Simulation summary

MgPtSi (space group Pnma, #62), wavelength: 633, thickness: 10; PBE, from the optical spectrum; Drude plasma frequency: 5.07 eV